DFT results

According to r2SCAN+U, CaMg14NiO16 (Pmmm) has a unit cell volume of 307.5 Å³ and a number of atoms in the cell of 32. According to r2SCAN meta-GGA, Mn<sub>3</sub>AlC (Pm-3m) has a unit cell volume of 62.00 Å³ and a number of formula units Z of 1. According to r2SCAN meta-GGA, Y<sub>3</sub>CuGeSe<sub>7</sub> (P6<sub>3</sub>) has a unit cell volume of 564.2 Å³ and a number of formula units Z of 2. According to r2SCAN+rVV10, GdHBrF (R-3m) has a unit cell volume (hexagonal axes, Z = 6) of 405.1 Å³ and a volume per atom of 16.88 Å³. At the SevenNet-l3i5 (machine-learned potential) level, Ca<sub>2</sub>Mg<sub>2</sub>OF<sub>6</sub> (Pmmn) shows a unit cell volume (Z = 2) of 284.1 Å³ and a volume per atom of 12.91 Å³. At the r2SCAN meta-GGA level, AlNb<sub>3</sub>(AsO<sub>4</sub>)<sub>6</sub> (R3) shows a unit cell volume (hexagonal axes) of 1526 Å³ and a number of atoms in the cell of 102. At the r2SCAN+rVV10 level, Bi<sub>2</sub>Ge<sub>2</sub>S<sub>5</sub> (P-3m1) shows a unit cell volume of 208.9 Å³ and a number of atoms in the cell of 9. According to DFT (PBEsol), Cs<sub>2</sub>LiTe<sub>3</sub> (Cmcm) has a unit cell volume (Z = 4) of 1082 Å³ and a volume per atom of 45.07 Å³.